DFT results

crystal & system & functional & electron affinity χ [eV] \\
\hline
Pb3Sn2Se5 & thin (010)-oriented layer, ~9 Å thick ({100} of the parent cubic lattice) & DFT (LDA) & 3.94 \\